formula, space group, functional, result
CeS2Br2, C2/m, r2SCAN+rVV10 shifted to the HSE06 gap, computed absorption onset relative to the band gap 0.15 eV; photon energy hν at the 10 per micron onset of direct absorption 2.07 eV; photovoltaic efficiency limit of a 0.5 μm film from direct optical transitions 23.9 %
AuTeO4, C2/m, r2SCAN shifted to the HSE06 gap, computed absorption onset relative to the band gap 0.06 eV; photon energy hν at the 10 per micron onset of direct absorption 3.44 eV; α_dir(589 nm) 3.9 per μm; photovoltaic efficiency limit of a 0.5 μm film from direct optical transitions 29.0 %
SnAg2BaSe2S2, C2, r2SCAN+rVV10 shifted to the HSE06 gap, computed absorption onset relative to the band gap 1.26 eV; photon energy hν at the 10 per micron onset of direct absorption 2.86 eV; α_dir(589 nm) 0.38 per μm; photovoltaic efficiency limit of a 0.5 μm film from direct optical transitions 8.4 %
CrCs4S4, P42/nmc, r2SCAN+rVV10 shifted to the HSE06 gap, computed absorption onset relative to the band gap 0.11 eV; photon energy hν at the 10 per micron onset of direct absorption 2.59 eV; α_dir(589 nm) 0.00 per μm; photovoltaic efficiency limit of a 0.5 μm film from direct optical transitions 7.3 %
IrPbK3O6, R-3c, r2SCAN shifted to the HSE06 gap, computed absorption onset relative to the band gap 0.16 eV; photon energy hν at the 10 per micron onset of direct absorption 2.09 eV; photovoltaic efficiency limit of a 0.5 μm film from direct optical transitions 22.3 %
SnSeS, P63mc, r2SCAN+rVV10 shifted to the HSE06 gap, computed absorption onset relative to the band gap 0.69 eV; photon energy hν at the 10 per micron onset of direct absorption 2.51 eV; α_dir(589 nm) 0.55 per μm; photovoltaic efficiency limit of a 0.5 μm film from direct optical transitions 13.6 %
LaNiTeO6, C2, r2SCAN+U shifted to the HSE06 gap, computed absorption onset relative to the band gap 0.15 eV; photon energy hν at the 10 per micron onset of direct absorption 2.75 eV; α_dir(589 nm) 0.00 per μm; photovoltaic efficiency limit of a 0.5 μm film from direct optical transitions 8.4 %
BiBaNa2H, P4/mmm, r2SCAN+rVV10 shifted to the HSE06 gap, computed absorption onset relative to the band gap 0.95 eV; photon energy hν at the 10 per micron onset of direct absorption 1.53 eV; α_dir(589 nm) 17 per μm; photovoltaic efficiency limit of a 0.5 μm film from direct optical transitions 1.0 %
MgCaGe, P4/nmm, r2SCAN shifted to the HSE06 gap, computed absorption onset relative to the band gap 0.17 eV; photon energy hν at the 10 per micron onset of direct absorption 1.88 eV; α_dir(589 nm) 35 per μm; photovoltaic efficiency limit of a 0.5 μm film from direct optical transitions 13.2 %
MnMg2SrH8, P-3m1, r2SCAN shifted to the HSE06 gap, computed absorption onset relative to the band gap 0.49 eV; photon energy hν at the 10 per micron onset of direct absorption 2.98 eV; α_dir(589 nm) 0.00 per μm; photovoltaic efficiency limit of a 0.5 μm film from direct optical transitions 3.6 %
InGa4Te7, Pmn21, r2SCAN+rVV10 shifted to the HSE06 gap, computed absorption onset relative to the band gap 0.12 eV; photon energy hν at the 10 per micron onset of direct absorption 0.69 eV; α_dir(589 nm) 10 per μm; photovoltaic efficiency limit of a 0.5 μm film from direct optical transitions 10.9 %
MoAg3Cl7, Cm, r2SCAN+U+rVV10 shifted to the HSE06 gap, computed absorption onset relative to the band gap 0.06 eV; photon energy hν at the 10 per micron onset of direct absorption 1.52 eV; α_dir(589 nm) 15 per μm; photovoltaic efficiency limit of a 0.5 μm film from direct optical transitions 30.8 %